DFT (r2SCAN) run on Ru2CaGeSi (space group I4mm, tetragonal) finished: DOS at E_F = 0.33 per eV per atom
DFT (r2SCAN) run on In5TaZr6 (space group Cmmm, orthorhombic) finished: DOS at E_F = 0.62 per eV per atom
DFT (r2SCAN) run on YMg2Au4In (space group R-3m) finished: DOS at E_F = 0.35 per eV per atom
DFT (r2SCAN) run on V4Sc2Si5 (space group Ibam, orthorhombic) finished: DOS at E_F = 0.23 per eV per atom
DFT (r2SCAN) run on GaIn2Y (space group P4/mmm, tetragonal) finished: DOS at E_F = 0.44 per eV per atom
DFT (r2SCAN) run on NdBC (space group P212121, orthorhombic) finished: DOS at E_F = 0.22 per eV per atom
DFT (r2SCAN) run on AuAg3F12 (space group P-1, triclinic) finished: DOS at E_F = 0.073 per eV per atom
DFT (r2SCAN) run on MgPd6Cu (space group P4/mmm) finished: DOS at E_F = 1.05 per eV per atom